At the r2SCAN+U level, monoclinic Cr1 Cu6 O8 [C2/m] (remark: the magnetic order is undecided) shows a maximum magnetic moment on an individual atom of 2.26 μ_B, a μ_0M of 0.00 T, a magnitude of the spin polarisation of the Fermi-level density of states of 0.00 % and an energy advantage of parallel spin alignment over the best alternative arrangement of -66 meV per magnetic atom.